compound; symmetry; theory; remark; result
Y5Mo2O12; C2/m; r²SCAN+U; -; "volume of the conventional unit cell (Z = 2) 500.8 Å³; volume per atom 13.18 Å³"
Tl3RhF7; P1; r²SCAN+rVV10; -; volume of the conventional unit cell (Z = 1) 188.4 Å³
mixed-valence perovskite CsAuCl3; -; LAK; -; "volume of the conventional unit cell (20 atoms) 622.4 Å³; volume per atom 31.12 Å³"
silicon(IV) selenide; C222_1; rVV10; -; "volume of the conventional unit cell 688.2 Å³; number of formula units Z 8; volume per atom 28.68 Å³"
RhCoRu2Ni2; Cm; r2SCAN; doubtful; "volume of the conventional unit cell 295.4 Å³; number of atoms in the cell 24"
AgAlGeSe4; I-4; WC; -; volume of the conventional unit cell (14 atoms) 347.5 Å³
silicon(IV) oxide; Im-3m; r2SCAN; -; "volume of the conventional unit cell 965.8 Å³; number of formula units Z 16"
Y5In3; P6_3/mcm; r2SCAN; -; "volume of the conventional unit cell (16 atoms) 470.9 Å³; volume per atom 29.43 Å³"
AgBaLaTeO6; F-43m; r2SCAN; -; volume of the conventional unit cell (40 atoms) 584.5 Å³
ZrTi3S8; R-3m; LDA; -; "volume of the conventional unit cell (hexagonal axes) 680.7 Å³; number of formula units Z 3"
C20H18Br2O4; P-1; r²SCAN+rVV10; -; "volume of the conventional unit cell 451.9 Å³; number of atoms in the cell 44; volume per atom 10.27 Å³"
La3Au2As4; C2/m; r²SCAN+rVV10; -; volume of the conventional unit cell (Z = 2) 443.3 Å³
K4PdP2I2; Cmcm; r²SCAN+rVV10; -; volume of the conventional unit cell (Z = 4) 1161 Å³
Ga3PO7; R3m; LDA; -; "volume of the conventional unit cell (hexagonal axes) 359.8 Å³; number of atoms in the cell 33"
Ge2BiO3; C2/m; r²SCAN+rVV10; -; volume of the conventional unit cell (Z = 4) 403.4 Å³
Mg4ZnSTe4; P1; r²SCAN+rVV10; -; volume of the conventional unit cell (10 atoms) 298.6 Å³
In3Ga2AsSb4; R3m; PET-OMAD-S (machine-learned potential); -; "volume of the conventional unit cell (hexagonal axes) 925.7 Å³; number of atoms in the cell 30"
C12H11N3; P2_1; r²SCAN+rVV10; -; volume of the conventional unit cell (52 atoms) 485.2 Å³
fcc platinum; -; EAM (force field); -; "volume of the conventional unit cell 62.84 Å³; number of atoms in the cell 4"
LiRuF6; P-31c; r2SCAN; -; volume of the conventional unit cell (Z = 2) 193.4 Å³
cadmium metastannate; Pnma; MACE-MPA-0+D3(BJ) (machine-learned potential); -; volume of the conventional unit cell (20 atoms) 246.2 Å³
CoMgSb; F-43m; r2SCAN; -; volume of the conventional unit cell (12 atoms) 216.4 Å³
Au4PbSiSb4; Amm2; MACE-MPA-0 (machine-learned potential); -; volume of the conventional unit cell (Z = 2) 530.6 Å³
BaAt2; P-3m1; PET-MAD-S 1.6+D3(BJ) (machine-learned potential); -; "volume of the conventional unit cell (Z = 1) 169.0 Å³; volume per atom 56.32 Å³"
Ta5CoRu5Pt; Imm2; r²SCAN+rVV10; -; volume of the conventional unit cell (24 atoms) 362.2 Å³
hcp lutecium; -; vdW-DF2; -; "volume of the conventional unit cell 60.19 Å³; number of atoms in the cell 2; volume per atom 30.09 Å³"
FeCo6Pd2; C2/m; r2SCAN; -; "volume of the conventional unit cell 215.7 Å³; number of formula units Z 2"
CsAgSnCl6; P312; r2SCAN; -; "volume of the conventional unit cell 311.8 Å³; number of atoms in the cell 9"
SiSn; P6_3/mmc; LDA; -; "volume of the conventional unit cell 86.32 Å³; number of formula units Z 2; volume per atom 21.58 Å³"
Cs2H2FBr3; Fmm2; HSE06; -; "volume of the conventional unit cell 1074 Å³; number of atoms in the cell 32; volume per atom 33.56 Å³"
TiSn2SiO8; P3m1; PBEsol; -; volume of the conventional unit cell (12 atoms) 292.5 Å³
Bi4SeS; P-3m1; optB88-vdW; -; "volume of the conventional unit cell 374.6 Å³; number of formula units Z 2"